Simulation summary

Compound & Symmetry & Theory & Remark & Result \\
\hline
L21 Ni$_2$TiGa & - & GGA-PBE & - & total spin moment per formula unit 0.00 μB \\
Na$_2$PdAs$_2$ & Cmcm, no. 63 & r²SCAN & - & magnetic moment 0.00 μB/formula unit \\
powellite (calcium molybdenum oxide) & - & r²SCAN & - & magnetic moment 0.00 μB/formula unit \\
LaBiO$_2$I$_2$ & Pmma, no. 51 & r2SCAN+D4 & - & total spin moment 0.00 μB/formula unit \\
CTeO$_5$ & P-1, no. 2 & r2SCAN+rVV10 & - & total spin moment per formula unit 0.00 μB \\
MnAl$_3$ & P4$_2$/mnm, no. 136 & r²SCAN & - & total spin moment 0.00 μB per formula unit \\
Ag$_2$GeTe$_3$ & Cc, no. 9 & HSE06 & - & total spin moment 0.00 μB/formula unit \\
FePd$_4$CoPt$_3$ & Cm, no. 8 & GGA-PBEsol & another spin order may be lower & magnetic moment 7.15 μB per formula unit \\
Ti$_2$IrRhCo$_2$Al$_2$ & P-4m2, no. 115 & TM & - & magnetic moment 2.0 μB per formula unit \\
PbPaUS$_6$ & P-31c, no. 163 & r2SCAN+rVV10 & - & magnetic moment per formula unit 0.00 μB \\
Cs$_2$PdSe$_{16}$ & P-4b2, no. 117 & r2SCAN+rVV10 & - & magnetic moment per formula unit 0.00 μB \\
CrNpCl$_6$ & C2/m, no. 12 & r2SCAN+U+rVV10 & - & total magnetic moment 7.00 μB per formula unit \\